At the r2SCAN with HSE06 band edges level, La on Ca's site in CaAgScS3 (P21/m) (in the growth that favours it most) shows a defect formation energy at the valence band maximum (q = +1) of -0.53 eV and a defect formation energy at the valence band maximum (q = 0) of 1.01 eV.

At the r2SCAN level, Mn2GaSn (P4/mmm) shows a mass density of 7.47 g/cm³, an E_coh per atom of 3.17 eV atom⁻¹ and a N(EF) of 0.427 per eV per atom.

At the r2SCAN level, Nb2Pd3Cu (P4/mmm) shows a NN Pd–Cu separation of 2.63 Å, a NN Nb–Pd separation of 2.80 Å and a dNN(Pd–Pd) of 2.82 Å.

At the HSE06 level, the F–vacancy complex (F_{S}–V_{S}) in 2H-MoS2 (remark: F_S–v_S(+1) has its parts in two layers) shows a donor level (+1/0) above Ev of 0.26 eV and a donor level (+1/0) below Ec of 1.17 eV.

At the r2SCAN level, TaCoIr (P63/mmc) shows a Drude plasma energy ħΩ_p of 3.25 eV, a root-mean-square Fermi velocity of 3.12 ×10⁵ m/s, a ρ0λ product of 17.6 ×10⁻¹⁶ Ω m², a smallest intraband plasma frequency of 2.73 eV, a plasma frequency along the direction where it is highest of 4.10 eV and a product of bulk resistivity and mean free path (ρ0λ) along the optimal axis of 11.4 ×10⁻¹⁶ Ω m².

According to HSE06+D3(BJ), C10H10I4N2Zn (P21/c) (remark: doubtful: the cell isn't fully relaxed) has a theoretical band-gap energy of 2.11 eV.

At the HSE06 level, the (001) surface of Pb7Se6Te (C2/m) (9.6 Å film) shows a surface EA of 3.31 eV.

At the r2SCAN with HSE06 band edges level, O-site F (F_{O}) in Li5TaO5 (C2/m) (4i position, fractional coordinates 0.16, 0, 0.82) (remark: further charges may be stable) shows a no. of unpaired e⁻ (charge +1) of 0.00 and a no. of unpaired e⁻ (charge 0) of 1.